Computed values

Crystal, Symmetry, Method, Result
ZrHfO₄, P2/c, DFT-r2SCAN, cell volume (12 atoms) 170.2 Å³
BeCu₂SnSe₂S₂, C2, r2SCAN+SOC, unit cell volume (Z = 2) 318.3 Å³; volume per atom 19.90 Å³
YSc₃Sb₃Te, Amm2, DFT-PBEsol, unit cell volume (16 atoms) 408.4 Å³; volume per atom 25.53 Å³
W₅Ti₃, R32, AM05, "cell volume (hexagonal axes, 24 atoms) 379.4 Å³"
Pb4V2O4(Se2O5)(SeO3)4, Fdd2, rev-vdW-DF2, conventional cell volume 3992 Å³; number of formula units Z 8
Sn₃C₂Ge, P3m1, DFT-PBEsol, volume of the conventional unit cell (12 atoms) 233.8 Å³
CoPd3Bi8, P2/m, r2SCAN+rVV10, volume of the conventional unit cell 303.5 Å³; number of formula units Z 1
Ni₂In₃Bi, Fmm2, DFT-PBEsol, conventional cell volume (24 atoms) 452.1 Å³
AgHg₄O₄F, P1̄, r2SCAN+rVV10, cell volume V 311.4 Å³; number of formula units Z 2; volume per atom 15.57 Å³
MnP-type NiGe, -, DFT-PBEsol, unit cell volume (8 atoms) 105.0 Å³
BaPdTe2, I-4m2, WC, cell volume (Z = 2) 239.1 Å³
NaLi2AsS4, Pna21, DFT-r2SCAN, unit cell volume (Z = 4) 738.6 Å³